According to rev-vdW-DF2, PdSrSi3 in I4mm, No. 107 has a density of electronic states g(E) within roughly 0.2 eV on either side of the Fermi level of 0.334 states/eV per atom. According to r2SCAN, a (110) slab of Ga3Ru2Ni in Cmmm, No. 65 (Ni termination above Ga and, on the other side, Ga termination above Ru) has an avg. surface energy γ_s of 2.07 J m⁻² and a mean direction-averaged surface stress (tensile positive) of 1.5 N/m.